According to r²SCAN+rVV10, Sr3SnBi4 in Pmn21 has an electrons per atom (filled shells, Bi 6p) of 3.9 and a band centre from the Fermi level (filled shells, Bi 6p) of -2.01 eV.
According to r²SCAN, ScMg16Al12 in I-43m has an electrons per atom (filled shells, Sc 3d) of 2.0, a band centre from the Fermi level (filled shells, Sc 3d) of -1.83 eV, an electrons per atom (filled shells, Al 3p) of 3.0 and a band centre from the Fermi level (filled shells, Al 3p) of -3.28 eV.
At the r²SCAN level, Sc3Fe2Si3 in Cmcm shows an electrons per atom (filled shells, Sc 3d) of 1.9, a band centre from the Fermi level (filled shells, Sc 3d) of -2.00 eV, an electrons per atom (filled shells, Fe 3d) of 6.9, a band centre from the Fermi level (filled shells, Fe 3d) of -2.21 eV, an electrons per atom (filled shells, Si 3p) of 3.3 and a band centre from the Fermi level (filled shells, Si 3p) of -3.14 eV.
At the r²SCAN+U+rVV10 level, TlAg2CrCl8 in P2/m shows an electrons per atom (filled shells, Tl 6s) of 1.1, a band centre from the valence band top (filled shells, Tl 6s) of -6.88 eV, an electrons per atom (filled shells, Tl 6p) of 1.3, an electrons per atom (filled shells, Ag 4d) of 9.9, a band centre from the valence band top (filled shells, Ag 4d) of -2.06 eV and an electrons per atom (filled shells, Cr 3d) of 4.5.
According to r²SCAN, RbRa4O5 in C2/m has an electrons per atom (filled shells, Rb 4p) of 6.0, a band centre from the Fermi level (filled shells, Rb 4p) of -10.44 eV, an electrons per atom (filled shells, O 2p) of 5.3 and a band centre from the Fermi level (filled shells, O 2p) of -1.04 eV.
According to r²SCAN+rVV10, C3H3O3F4 in C2/c has an electrons per atom (filled shells, C 2p) of 1.8, a band centre from the valence band top (filled shells, C 2p) of -6.57 eV, an electrons per atom (filled shells, H 1s) of 0.4, a band centre from the valence band top (filled shells, H 1s) of -6.74 eV, an electrons per atom (filled shells, O 2p) of 4.8 and a band centre from the valence band top (filled shells, O 2p) of -3.22 eV.
According to r²SCAN, Tl2NpTa3O12 in R-3m has an electrons per atom (filled shells, Tl 6s) of 1.9, a band centre from the valence band top (filled shells, Tl 6s) of -3.27 eV, an electrons per atom (filled shells, Tl 6p) of 0.4, a band centre from the valence band top (filled shells, Tl 6p) of -2.72 eV, an electrons per atom (filled shells, Np 6d) of 1.7 and a band centre from the valence band top (filled shells, Np 6d) of -3.83 eV.
According to r²SCAN, LaNbRh2Sb2 in Pmn21 has an electrons per atom (filled shells, La 5d) of 2.3, a band centre from the valence band top (filled shells, La 5d) of -2.22 eV, an electrons per atom (filled shells, La 4f) of 0.2, a band centre from the valence band top (filled shells, La 4f) of -1.94 eV, an electrons per atom (filled shells, Nb 4d) of 4.0 and a band centre from the valence band top (filled shells, Nb 4d) of -2.56 eV.
According to r²SCAN+rVV10, Y8AgGe3Te4 in R-3m has an electrons per atom (filled shells, Y 4d) of 2.0, a band centre from the Fermi level (filled shells, Y 4d) of -2.54 eV, an electrons per atom (filled shells, Ag 4d) of 9.7, a band centre from the Fermi level (filled shells, Ag 4d) of -5.56 eV, an electrons per atom (filled shells, Ge 4s) of 1.4 and a band centre from the Fermi level (filled shells, Ge 4s) of -8.11 eV.
According to r²SCAN+rVV10, Ag2CdSnS4 in Pc has an electrons per atom (filled shells, Ag 4d) of 9.8, a band centre from the valence band top (filled shells, Ag 4d) of -2.89 eV, an electrons per atom (filled shells, Cd 4d) of 10, a band centre from the valence band top (filled shells, Cd 4d) of -8.20 eV, an electrons per atom (filled shells, Sn 5s) of 1.2 and a band centre from the valence band top (filled shells, Sn 5s) of -8.80 eV.
At the r²SCAN level, Au2InSn3 in Ibam shows an electrons per atom (filled shells, Sn 5s) of 1.7, a band centre from the Fermi level (filled shells, Sn 5s) of -6.92 eV, an electrons per atom (filled shells, Sn 5p) of 2.5 and a band centre from the Fermi level (filled shells, Sn 5p) of -3.41 eV.
At the r²SCAN level, Pd8AlGe2 in C2/m shows an electrons per atom (filled shells, Ge 4p) of 2.6 and a band centre from the Fermi level (filled shells, Ge 4p) of -4.33 eV.
At the r²SCAN+rVV10 level, Ca3AsP in P21/c shows an electrons per atom (filled shells, As 4s) of 1.8, a band centre from the valence band top (filled shells, As 4s) of -9.76 eV, an electrons per atom (filled shells, As 4p) of 5.0, a band centre from the valence band top (filled shells, As 4p) of -1.66 eV, an electrons per atom (filled shells, P 3p) of 4.9 and a band centre from the valence band top (filled shells, P 3p) of -1.35 eV.
At the r²SCAN+rVV10 level, Ca3GeSe4 in Pmm2 shows an electrons per atom (filled shells, Ge 4s) of 1.9, a band centre from the valence band top (filled shells, Ge 4s) of -6.66 eV, an electrons per atom (filled shells, Ge 4p) of 1.9, an electrons per atom (filled shells, Se 4p) of 5.2 and a band centre from the valence band top (filled shells, Se 4p) of -2.27 eV.
According to r²SCAN+U+rVV10, CsTlNiBr6 in P312 has an electrons per atom (filled shells, Cs 5p) of 6.0, a band centre from the valence band top (filled shells, Cs 5p) of -6.79 eV, an electrons per atom (filled shells, Tl 6s) of 1.1, a band centre from the valence band top (filled shells, Tl 6s) of -5.64 eV, an electrons per atom (filled shells, Tl 6p) of 1.4 and an electrons per atom (filled shells, Ni 3d) of 8.3.
At the r²SCAN level, FeNi4Pt4 in I4/mmm shows an electrons per atom (filled shells, Fe 3d) of 6.5, a band centre from the Fermi level (filled shells, Fe 3d) of -3.86 eV, an electrons per atom (filled shells, Ni 3d) of 8.7, a band centre from the Fermi level (filled shells, Ni 3d) of -2.12 eV, an electrons per atom (filled shells, Pt 5d) of 9.0 and a band centre from the Fermi level (filled shells, Pt 5d) of -3.65 eV.